DFT results

CoSi2 (cobalt silicide) (#140) | SevenNet-0 (machine-learned potential) | wavenumber of the lowest-lying optical phonon at the Brillouin zone centre (negative if imaginary): -95.05 cm-1
RaBaSe2 (R-3m), on the lattice of RaSrSe2 | r2SCAN | wavenumber of the lowest-lying optical phonon at the Brillouin zone centre (negative if imaginary): 73.37 cm-1
HfZrW2Ge2 (hafnium zirconium tungsten germanide) (#107) | r2SCAN | wavenumber of the lowest-lying optical phonon at the Brillouin zone centre (negative if imaginary): 101.5 cm-1
MgLaCu2P2 (magnesium lanthanum copper phosphide) (#164) | PBEsol | wavenumber of the lowest-lying optical phonon at the Brillouin zone centre (negative if imaginary): 106.5 cm-1
Pd4AgGaP (P4/mmm) | PET-OMat-S (machine-learned potential) | wavenumber of the lowest-lying optical phonon at the Brillouin zone centre (negative if imaginary): 67.16 cm-1
Ta2AlC MAX phase (P63/mmc), -1% biaxial strain in the (11-20) plane | HSE06 | wavenumber of the lowest-lying optical phonon at the Brillouin zone centre (negative if imaginary): 68.19 cm-1
Sr3CaO4 (strontium calcium oxide) (#65) | r2SCAN | wavenumber of the lowest-lying optical phonon at the Brillouin zone centre (negative if imaginary): 110.0 cm-1
VNbCSn (#187) | PBEsol | wavenumber of the lowest-lying optical phonon at the Brillouin zone centre (negative if imaginary): 76.47 cm-1 | basal-plane ρe-ph at room temperature: 15.44 uOhm cm | ρc (phonon-limited, 300 K): 39.01 uOhm cm | total EPC strength λ: 0.394 | electron mean free path at room temperature: 5.796 nm
NaIrS2 (sodium iridium sulfide) (#164) | PET-MAD-S 1.6 (machine-learned potential) | wavenumber of the lowest-lying optical phonon at the Brillouin zone centre (negative if imaginary): 141.9 cm-1
Pt5GaP (platinum gallium phosphide) (#123) | PET-OMat-S (machine-learned potential) | wavenumber of the lowest-lying optical phonon at the Brillouin zone centre (negative if imaginary): 52.19 cm-1
intermetallic IrRhZnGa (#216) | PET-MAD-S 1.6 (machine-learned potential) | wavenumber of the lowest-lying optical phonon at the Brillouin zone centre (negative if imaginary): 160.6 cm-1
TiMoSe4 (titanium molybdenum selenide) (#187) | LDA | wavenumber of the lowest-lying optical phonon at the Brillouin zone centre (negative if imaginary): 23.80 cm-1
TiCr5 (C2/m), -2.4% biaxial strain in the (010) plane | HSE06 | wavenumber of the lowest-lying optical phonon at the Brillouin zone centre (negative if imaginary): 217.9 cm-1
AlSiTe3 (#12), at the lattice parameters of InSiTe3 | r²SCAN+rVV10 | wavenumber of the lowest-lying optical phonon at the Brillouin zone centre (negative if imaginary): 63.16 cm-1
Ag2TiF6 (silver titanium fluoride) (#162) | PBEsol | wavenumber of the lowest-lying optical phonon at the Brillouin zone centre (negative if imaginary): 23.93 cm-1 | ⟨ε∞⟩: 3.444 | directionally averaged long-wavelength refractive index: 1.856 | optical anisotropy Δn (ne − no): 0.022
VNbMoP3 (vanadium niobium molybdenum phosphide) (#146) | SevenNet-0 (machine-learned potential) | wavenumber of the lowest-lying optical phonon at the Brillouin zone centre (negative if imaginary): 109.1 cm-1
intermetallic GaAl2Bi3 (#31) | PBEsol (remark: metallic, and in good metals electrons carry most of the heat; the lattice part leaves out scattering by electrons, so may be too high) | wavenumber of the lowest-lying optical phonon at the Brillouin zone centre (negative if imaginary): 29.71 cm-1 | mean κ_lat (T = 300 K): 11.97 W m-1 K-1 | Tr(κL)/3 at room temperature with zero isotopic mass variance: 12.00 W m-1 K-1
InGaSb2 (indium gallium antimonide) (#115) | SOGGA | wavenumber of the lowest-lying optical phonon at the Brillouin zone centre (negative if imaginary): 32.27 cm-1
intermetallic Ti2TaMo3 (#65), +2% axial strain along [100] at fixed cross-section | HSE06 | wavenumber of the lowest-lying optical phonon at the Brillouin zone centre (negative if imaginary): 107.7 cm-1
SrRhGe3 (I4mm), at 5 GPa | r2SCAN | wavenumber of the lowest-lying optical phonon at the Brillouin zone centre (negative if imaginary): 111.1 cm-1
intermetallic CeLi2In (#123) | PET-OMat-S (machine-learned potential) (remark: doubtful: it relaxed to a cell whose proportions differ from the given one's by over 8%) | wavenumber of the lowest-lying optical phonon at the Brillouin zone centre (negative if imaginary): 62.21 cm-1
H3S2 (P1), at 1.5 GPa | PBEsol+D3 | wavenumber of the lowest-lying optical phonon at the Brillouin zone centre (negative if imaginary): 92.18 cm-1
Zn4Hg2S5Se (#160) | PET-MAD-S 1.6 (machine-learned potential) | wavenumber of the lowest-lying optical phonon at the Brillouin zone centre (negative if imaginary): 20.56 cm-1
Nb2WMo2 (I4/mmm) | PET-OMat-S (machine-learned potential) | wavenumber of the lowest-lying optical phonon at the Brillouin zone centre (negative if imaginary): 103.0 cm-1
intermetallic Cu2IrAg (#47) | MACE-MPA-0 (machine-learned potential) | wavenumber of the lowest-lying optical phonon at the Brillouin zone centre (negative if imaginary): 79.98 cm-1
Nb3WO8 (niobium tungsten oxide) (#221) | PBEsol | wavenumber of the lowest-lying optical phonon at the Brillouin zone centre (negative if imaginary): -161.3 cm-1
intermetallic ScW (#129) | PET-OMat-S (machine-learned potential) | wavenumber of the lowest-lying optical phonon at the Brillouin zone centre (negative if imaginary): 113.7 cm-1
intermetallic Nb2MoPt (#225) | HSE06 | wavenumber of the lowest-lying optical phonon at the Brillouin zone centre (negative if imaginary): 108.5 cm-1
Zr2SSeTe2 (#156), +1% axial strain along [11-20] at fixed cross-section | r²SCAN+D3(BJ) | wavenumber of the lowest-lying optical phonon at the Brillouin zone centre (negative if imaginary): 23.11 cm-1
CaAuP (calcium gold phosphide) (#194) | SevenNet-l3i5 (machine-learned potential) | wavenumber of the lowest-lying optical phonon at the Brillouin zone centre (negative if imaginary): 48.19 cm-1
CO (#198) | vdW-DF-C09 | wavenumber of the lowest-lying optical phonon at the Brillouin zone centre (negative if imaginary): 47.25 cm-1
Pt2HfS2Se4 (#8) | r²SCAN+D3(BJ) | wavenumber of the lowest-lying optical phonon at the Brillouin zone centre (negative if imaginary): 28.99 cm-1